formula	symmetry	functional	remark	result
K2BaBi3MnFe5O15	Pmmn, orthorhombic	DFT (r2SCAN)	-	unit cell volume 707.9 Å³; number of formula units Z 2
Nb2PdTe4	C2/m, monoclinic	SOGGA	-	unit cell volume (Z = 2) 314.9 Å³
B7P4Sb3	R3m, rhombohedral	MACE-MPA-0 (machine-learned potential)	-	unit cell volume (hexagonal axes) 614.1 Å³; number of atoms in the cell 42; volume per atom 14.62 Å³
TiTaNiSi3	Amm2	BEEF-vdW	-	unit cell volume 170.0 Å³; number of atoms in the cell 12; volume per atom 14.16 Å³
Sr2PdAl	R3m, rhombohedral	DFT (r2SCAN)	-	unit cell volume (hexagonal axes, 12 atoms) 415.5 Å³; volume per atom 34.63 Å³
La(CN2)Cl	P21/m	DFT (r2SCAN)	-	unit cell volume 160.7 Å³; number of atoms in the cell 10
wurtz-stannite Ag2CdSiS4	-	r2SCAN+rVV10	-	unit cell volume (Z = 2) 349.9 Å³
Y3ScGa2Se6	Cm, monoclinic	DFT (r2SCAN)	-	unit cell volume 582.9 Å³; number of formula units Z 2
Hf10MnSn7	P-31m, trigonal	DFT-PBE	-	unit cell volume 382.3 Å³; number of formula units Z 1
ordered Rb0.5K0.5TlTe2	I422, tetragonal	r2SCAN+rVV10	-	unit cell volume (16 atoms) 566.1 Å³
Sc2Ru4BCSi2	Amm2, orthorhombic	DFT (LDA)	-	unit cell volume 257.7 Å³; number of formula units Z 2
Pd6Sb2As	P-62m	DFT (r2SCAN)	-	unit cell volume (Z = 1) 153.3 Å³
tetragonal thallium monoselenide	-	DFT (LDA)	-	unit cell volume 417.1 Å³; number of atoms in the cell 16; volume per atom 26.07 Å³
Mg4PAsI2	P2/m, monoclinic	hybrid DFT (HSE06)	-	unit cell volume 193.2 Å³; number of formula units Z 1
GeSi6C7	I-4m2, tetragonal	GFN1-xTB (tight binding)	-	unit cell volume 319.3 Å³; number of atoms in the cell 28
K2InBiI5Br	P1, triclinic	DFT-PBEsol	-	unit cell volume (Z = 1) 438.6 Å³; volume per atom 43.86 Å³
CuAl3	P-3m1	SevenNet-0 (machine-learned potential)	doubtful: it relaxed to a cell whose proportions differ from the given one's by over 8%	unit cell volume (4 atoms) 60.85 Å³
KNaNi2H6	P6_3/mmc, hexagonal	DFT (r2SCAN)	-	unit cell volume 191.4 Å³; number of formula units Z 2
NaAlGe	P4/nmm	DFT-PBE	-	unit cell volume 130.3 Å³; number of atoms in the cell 6; volume per atom 21.71 Å³
Li2Hf4Tc3	I4/mmm	r2SCAN+rVV10	-	unit cell volume 331.9 Å³; number of formula units Z 2
KVO3·H2O	Pnma, orthorhombic	DFT (r2SCAN)	-	unit cell volume (Z = 4) 400.3 Å³; volume per atom 12.51 Å³
AsO2 (arsenic dioxide)	C2/m, monoclinic	r2SCAN+D3(BJ)	-	unit cell volume (24 atoms) 297.5 Å³
LiIrSi	Pnma, orthorhombic	DFT (r2SCAN)	-	unit cell volume 176.8 Å³; number of formula units Z 4
Sr3TiO5	I4/mcm, tetragonal	r2SCANh	-	unit cell volume (36 atoms) 542.5 Å³